DFT results

calcium nickel silicide (CaNiSi2) [Cmcm]; r²SCAN; net moment: 0.00 μB/formula unit
intermetallic Ta2MnCoRu4 [P4/mmm]; r²SCAN; net moment: 6.85 μB/formula unit
cerium rhodium germanide (CeRhGe) [Pnma]; r²SCAN; net moment: 0.00 μB/formula unit
lithium zinc germanide (Li2ZnGe) [P63/mmc]; r²SCAN; net moment: 0.00 μB/formula unit
Ba2TiRuO6 [Pmm2]; PBE (remark: another spin order may be lower); net moment: 0.57 μB/formula unit
Li3Ti4Pd2Pt2In3Sn [Cm]; r2SCAN+rVV10; net moment: 0.00 μB/formula unit
intermetallic Ba2Ni2Ga [R-3m]; optB86b-vdW; net moment: 0.00 μB/formula unit
orthorhombic PtSi [Pnma]; r²SCAN; net moment: 0.00 μB/formula unit
AcTc4Ge2 [Cmmm]; r²SCAN; net moment: 0.00 μB/formula unit
hafnium mercury selenide (Hf2HgSe) [P-6m2]; r²SCAN; net moment: 0.00 μB/formula unit
vanadium manganese gallium oxide (VMn2GaO6) [R3]; PBEsol (remark: another spin order may be lower); net moment: 10.0 μB/formula unit
intermetallic W2OsAl2 [I4/mmm]; r²SCAN; net moment: 0.00 μB/formula unit
NpReB4 [Pbam]; r²SCAN (remark: the magnetic order is undecided); net moment: 3.02 μB/formula unit
TlCs2AsTe [C2/m]; r²SCAN; net moment: 0.00 μB/formula unit
samarium rhodium carbide (SmRh3C) [Pm-3m]; r²SCAN (remark: doubtful: the cell isn't fully relaxed; other calculations of this phase find no net moment); net moment: 5.15 μB/formula unit
calcium iron neptunium oxide (CaFe2NpO6) [P1]; r2SCAN+U; net moment: 1.0 μB/formula unit
CrSrGe3O9 [Cc]; PBE+U (remark: another spin order may be lower); net moment: 2.00 μB/formula unit
potassium neodymium palladium oxide (KNdPdO3) [C2/m]; PBE (remark: 4f moments left out); net moment: 0.00 μB/formula unit
intermetallic YSn2 [Cmmm]; r²SCAN; net moment: 0.00 μB/formula unit
beryllium zinc boride (Be4Zn3B12) [Pm-3n]; r²SCAN; net moment: 0.00 μB/formula unit
intermetallic Fe2CoCu [P4/mmm]; r²SCAN; net moment: 7.8 μB/formula unit
Ca2CrNiO6 [P4/mmm]; BLYP (remark: another spin order may be lower); net moment: 0.83 μB/formula unit
intermetallic Nb2VOs3 [P63/mmc]; r²SCAN; net moment: 0.00 μB/formula unit
platinum diarsenide [Pa-3]; r²SCAN; net moment: 0.00 μB/formula unit